With PET-OMAD-S (machine-learned potential), we obtain for ordered KCl0.5Br0.5 (P4/mmm, No. 123) a unit cell volume (4 atoms) of 113.1 Å³.

With PET-OMAD-S (machine-learned potential), we obtain for SrS2 (I4/mcm) a unit cell volume of 276.4 Å³ and a number of formula units Z of 4.

With PBEsol, we obtain for Ba2LaAg5O6 (C2/m, No. 12) a unit cell volume of 466.4 Å³ and a number of atoms in the cell of 28.

With r2SCAN, we obtain for TiAl2 (Cmmm, No. 65) a cell volume of 188.4 Å³ and a number of formula units Z of 4.

Calculations on Ga7P2AsSb4 (R3m, No. 160) with PBEsol yield a volume of the conventional unit cell (hexagonal axes) of 1060 Å³ and a number of formula units Z of 3.

Calculations on CaCoNi2Ga4 (R-3m) with MACE-MPA-0 (machine-learned potential) yield a unit cell volume (hexagonal axes) of 382.8 Å³ and a number of atoms in the cell of 24.

Calculations on In3Ga3SeS2Te3 (P1, No. 1) with rVV10 yield a volume of the unit cell (12 atoms) of 349.2 Å³ and a volume per atom of 29.10 Å³.

Calculations on Hf4WC5 (R-3m, No. 166) with PET-MAD-S 1.6 (machine-learned potential) yield a unit cell volume (hexagonal axes, Z = 3) of 358.9 Å³ and a volume per atom of 11.96 Å³.

Calculations on Hf5C4O (C2/m, No. 12) with r2SCAN yield a cell volume of 247.6 Å³ and a number of atoms in the cell of 20.

Calculations on Cs2RbO (C2/m, No. 12) with r2SCAN+rVV10 yield a cell volume V of 793.0 Å³ and a number of atoms in the cell of 16.

Calculations on In2Mn4O9 (C2/m, No. 12) with PBE+U yield a unit-cell volume of 754.8 Å³, a number of formula units Z of 4 and a volume per atom of 12.58 Å³.

With PBEsol, we obtain for Cu6Pd2BiSb (P-6m2, No. 187) a unit cell volume (Z = 1) of 160.0 Å³ and a volume per atom of 16.00 Å³.